Calculated properties

DFT-r2SCAN gives AlFe6Si in No. 123 an intraband plasma frequency of 5.64 eV, an RMS Fermi velocity of 4.77 ×10⁵ m/s, a resistivity–mean free path product (ρλ) of 9.35 ×10⁻¹⁶ Ω m², a lowest plasma frequency ωp of 5.30 eV, a plasma frequency along the direction where it is highest of 5.81 eV and a ρλ product along the best axis of 9.08 ×10⁻¹⁶ Ω m².
DFT-r2SCAN gives AuCuPd3 in No. 15 an intraband plasma frequency of 4.84 eV, an RMS Fermi velocity of 4.33 ×10⁵ m/s, a resistivity–mean free path product (ρλ) of 11.2 ×10⁻¹⁶ Ω m², a lowest plasma frequency ωp of 3.85 eV, a plasma frequency along the direction where it is highest of 5.42 eV and a ρλ product along the best axis of 7.76 ×10⁻¹⁶ Ω m².
DFT-r2SCAN gives Au8PdZn2 in No. 12 an intraband plasma frequency of 7.32 eV, an RMS Fermi velocity of 11.0 ×10⁵ m/s, a resistivity–mean free path product (ρλ) of 10.3 ×10⁻¹⁶ Ω m², a lowest plasma frequency ωp of 7.02 eV, a plasma frequency along the direction where it is highest of 7.71 eV and a ρλ product along the best axis of 9.58 ×10⁻¹⁶ Ω m².
DFT-r2SCAN predicts that SrZn5 in No. 62 has an intraband plasma frequency of 3.71 eV, an RMS Fermi velocity of 5.13 ×10⁵ m/s, a resistivity–mean free path product (ρλ) of 20.2 ×10⁻¹⁶ Ω m², a lowest plasma frequency ωp of 3.57 eV, a plasma frequency along the direction where it is highest of 3.83 eV and a ρλ product along the best axis of 19.7 ×10⁻¹⁶ Ω m².
DFT-r2SCAN gives Rh2SiTa in No. 139 an intraband plasma frequency of 4.47 eV, an RMS Fermi velocity of 4.40 ×10⁵ m/s, a resistivity–mean free path product (ρλ) of 12.0 ×10⁻¹⁶ Ω m², a lowest plasma frequency ωp of 4.34 eV, a plasma frequency along the direction where it is highest of 4.71 eV and a ρλ product along the best axis of 11.2 ×10⁻¹⁶ Ω m².
DFT-r2SCAN predicts that La2Cu5Zn12 in R-3m has an intraband plasma frequency of 4.12 eV, an RMS Fermi velocity of 5.05 ×10⁵ m/s, a resistivity–mean free path product (ρλ) of 16.0 ×10⁻¹⁶ Ω m², a lowest plasma frequency ωp of 3.82 eV, a plasma frequency along the direction where it is highest of 4.65 eV and a ρλ product along the best axis of 13.0 ×10⁻¹⁶ Ω m².
DFT-r2SCAN gives AlCaCu4 in No. 65 an intraband plasma frequency of 6.78 eV, an RMS Fermi velocity of 7.70 ×10⁵ m/s, a resistivity–mean free path product (ρλ) of 9.09 ×10⁻¹⁶ Ω m², a lowest plasma frequency ωp of 5.53 eV, a plasma frequency along the direction where it is highest of 7.62 eV and a ρλ product along the best axis of 7.35 ×10⁻¹⁶ Ω m².
DFT-r2SCAN gives NpRh3 in No. 221 an intraband plasma frequency of 4.91 eV and an RMS Fermi velocity of 3.73 ×10⁵ m/s.
DFT-r2SCAN gives Ag5Cu2 in No. 139 an intraband plasma frequency of 8.46 eV, an RMS Fermi velocity of 12.7 ×10⁵ m/s, a resistivity–mean free path product (ρλ) of 9.03 ×10⁻¹⁶ Ω m², a lowest plasma frequency ωp of 8.25 eV, a plasma frequency along the direction where it is highest of 8.86 eV and a ρλ product along the best axis of 9.00 ×10⁻¹⁶ Ω m².
DFT-r2SCAN predicts that LaO6TeTi in No. 149 has an intraband plasma frequency of 0.42 eV, an RMS Fermi velocity of 0.82 ×10⁵ m/s, a resistivity–mean free path product (ρλ) of 309 ×10⁻¹⁶ Ω m², a lowest plasma frequency ωp of 0.22 eV, a plasma frequency along the direction where it is highest of 0.49 eV and a ρλ product along the best axis of 251 ×10⁻¹⁶ Ω m².
DFT-r2SCAN predicts that Ca7In3O2 in No. 65 has an intraband plasma frequency of 2.39 eV, an RMS Fermi velocity of 4.15 ×10⁵ m/s, a resistivity–mean free path product (ρλ) of 39.1 ×10⁻¹⁶ Ω m², a lowest plasma frequency ωp of 1.56 eV, a plasma frequency along the direction where it is highest of 2.79 eV and a ρλ product along the best axis of 28.5 ×10⁻¹⁶ Ω m².
DFT-r2SCAN gives Ag3In3Sr in No. 59 an intraband plasma frequency of 4.52 eV, an RMS Fermi velocity of 7.81 ×10⁵ m/s, a resistivity–mean free path product (ρλ) of 19.9 ×10⁻¹⁶ Ω m², a lowest plasma frequency ωp of 3.85 eV, a plasma frequency along the direction where it is highest of 5.31 eV and a ρλ product along the best axis of 14.0 ×10⁻¹⁶ Ω m².
DFT-r2SCAN gives PSi2V5 in No. 140 an intraband plasma frequency of 3.85 eV, an RMS Fermi velocity of 3.14 ×10⁵ m/s, a resistivity–mean free path product (ρλ) of 10.9 ×10⁻¹⁶ Ω m², a lowest plasma frequency ωp of 3.82 eV, a plasma frequency along the direction where it is highest of 3.86 eV and a ρλ product along the best axis of 10.6 ×10⁻¹⁶ Ω m².
DFT-r2SCAN predicts that PRhRu in No. 216 has an intraband plasma frequency of 7.48 eV, an RMS Fermi velocity of 5.66 ×10⁵ m/s and a resistivity–mean free path product (ρλ) of 5.72 ×10⁻¹⁶ Ω m².
DFT-r2SCAN predicts that Ca2Cu4Sn3Ge in P-4m2 has an intraband plasma frequency of 5.71 eV, an RMS Fermi velocity of 8.35 ×10⁵ m/s, a resistivity–mean free path product (ρλ) of 13.0 ×10⁻¹⁶ Ω m², a lowest plasma frequency ωp of 5.01 eV, a plasma frequency along the direction where it is highest of 6.03 eV and a ρλ product along the best axis of 11.5 ×10⁻¹⁶ Ω m².
DFT-r2SCAN predicts that Al16Ca6Ir7 in No. 225 has an intraband plasma frequency of 2.17 eV, an RMS Fermi velocity of 3.71 ×10⁵ m/s and a resistivity–mean free path product (ρλ) of 42.3 ×10⁻¹⁶ Ω m².